Computed values

| Formula | Functional | γ_int [J/m2] |
|---|---|---|
| W₂B/diamond(001) interface | r²SCAN | 3.93 |
| Cr/AlGaAs₂(110) interface | r²SCAN | 1.67 |
| LaGe on InP(110) | r²SCAN | -0.37 |
| Gd3Si5 on N-terminated diamond(111) | r²SCAN | 2.91 |
| NiSi/Si(111) interface, with Ga segregated at the interface | r²SCAN | 1.13 |
| Hf/In₂AsP(110) interface | r²SCAN | -1.61 |
| Cd/AlGaAs₂(001) interface | r²SCAN | 0.56 |
| CaAu₅/Si(110) interface | r²SCAN | 0.35 |
| V3Ge on AlGaN2(0001) | r²SCAN | 0.85 |
| NiSi on Ga2AsP(001) | r²SCAN | 1.43 |
| YCo₃/4H-SiC(0001) interface | r²SCAN | 1.30 |
| Be/Si(110) interface | r²SCAN | 1.62 |
| IrO₂/BP(001) interface | r²SCAN | -2.09 |
| TaRu/AlN(0001) interface | r²SCAN | 2.03 |
| HfZn₂/AlGaN₂(0001̄) interface | r²SCAN | -0.35 |
| Nb₆C₅/AlGaN₂(0001) interface | r²SCAN | -0.06 |
| TaRh3 on InP(110) | r²SCAN | 0.53 |
| HfPt₃/InGaAs₂(001) interface | r²SCAN | 1.16 |
| Zr₂Si/GaN(0001) interface | r²SCAN | -0.63 |
| BaGe on Si(111) | r²SCAN | 0.47 |
| Hf₃Si₂/Si(001) interface, with B segregated at the interface | r²SCAN | 1.04 |
| W on GaP(001) | r²SCAN | 1.91 |
| PdSn4 on Ge(110) | r²SCAN | 0.77 |
| TiSb₂/Ge(111) interface | r²SCAN | 0.85 |